DFT results

CdI$_2$O$_2$Sr$_2$ (space group #12) by r²SCAN+rVV10 => unit cell volume (14 atoms) 356.2 Å³
Ag$_2$Pd$_5$Te (space group #107) by vdW-DF-C09 => unit cell volume 259.8 Å³, number of formula units Z 2
Ca2ScAlO5 (space group Pnma) by r2SCAN => unit cell volume 456.5 Å³, number of atoms in the cell 36, volume per atom 12.68 Å³
BeLi$_2$SiTe$_4$ (space group #40) by SevenNet-0 (machine-learned potential) => unit cell volume (32 atoms) 883.5 Å³, volume per atom 27.61 Å³
LuTaN2O (space group Fmmm) by MACE-MPA-0 (machine-learned potential) => unit cell volume 490.1 Å³, number of formula units Z 8
CN$_3$V$_4$ (space group #187) by r2SCAN => unit cell volume (Z = 1) 69.20 Å³
Nb2MnFe2Al (space group Cmcm) by r2SCAN => unit cell volume (Z = 4) 333.1 Å³, volume per atom 13.88 Å³
tetragonal AsGe by r2SCAN => unit cell volume 81.56 Å³, number of atoms in the cell 4
KIn(BF4)2 (space group P-3) by r2SCAN => unit cell volume 205.0 Å³, number of atoms in the cell 12
Cd$_5$MgS$_4$Se$_2$ (space group #25) by LDA => unit cell volume 296.9 Å³, number of formula units Z 1
Fe6AlBiN2 (space group Fm-3m) by PBE => unit cell volume (40 atoms) 474.4 Å³
C$_2$NbTa$_3$ (space group #156) by r2SCAN => unit cell volume 83.29 Å³, number of formula units Z 1
AlInO$_4$Sr (space group #19) by r²SCAN+rVV10 => unit cell volume 365.1 Å³, number of atoms in the cell 28, volume per atom 13.04 Å³
HgIn2Se2 (space group P-6m2) by r2SCAN => unit cell volume 161.8 Å³, number of atoms in the cell 5, volume per atom 32.35 Å³
B4NP2As (space group Pmm2) by r²SCAN+SOC => unit cell volume 85.10 Å³, number of formula units Z 1
BiRbTe$_3$Zn (space group #63) by r²SCAN+rVV10 => unit cell volume (Z = 4) 827.5 Å³
LiGaO2 (space group I41/amd) by r²SCAN+rVV10 => unit cell volume (Z = 4) 137.4 Å³
AlLiS$_2$ (space group #122) by HSE06 => unit cell volume 315.7 Å³, number of formula units Z 4
CsCo2S2 (space group I4/mmm) by r²SCAN+rVV10 => unit cell volume 203.3 Å³, number of formula units Z 2, volume per atom 20.33 Å³
BaCd2 (space group Imma) by r2SCAN => unit cell volume 381.5 Å³, number of atoms in the cell 12
AgCl$_3$Mg (space group #162) by LDA => unit cell volume 206.5 Å³, number of atoms in the cell 10
Be$_7$C$_2$N$_2$ (space group #115) by r2SCAN => unit cell volume 74.80 Å³, number of atoms in the cell 11
4H-Cu by PET-OMat-S (machine-learned potential) => unit cell volume 47.18 Å³, number of atoms in the cell 4, volume per atom 11.79 Å³
Al$_2$GaIn$_2$P$_5$ (space group #119) by r²SCAN+rVV10 => unit cell volume 445.2 Å³, number of formula units Z 2, volume per atom 22.26 Å³
AgAsK$_2$O$_4$ (space group #82) by r2SCAN => unit cell volume (Z = 2) 269.3 Å³
B$_8$Zr (space group #164) by r2SCAN => unit cell volume (9 atoms) 75.69 Å³, volume per atom 8.410 Å³
TlNb4O5F (space group P4/mmm) by SevenNet-l3i5 (machine-learned potential) => unit cell volume (11 atoms) 154.1 Å³
AgCuPd$_2$ (space group #12) by PET-OMat-S (machine-learned potential) => unit cell volume 120.5 Å³, number of formula units Z 2
Br$_8$GeSb (space group #166) by r²SCAN+rVV10 => unit cell volume (hexagonal axes, 60 atoms) 2138 Å³
O$_6$Pb$_2$TiZr (space group #123) by SevenNet-l3i5 (machine-learned potential) => unit cell volume 138.0 Å³, number of atoms in the cell 10
AlCdInO$_4$ (space group #160) by PBE => unit cell volume (hexagonal axes, Z = 3) 266.9 Å³
Cu2ZnSiS2Te2 (space group C2) by SCAN+rVV10 => unit cell volume 342.6 Å³, number of atoms in the cell 16, volume per atom 21.41 Å³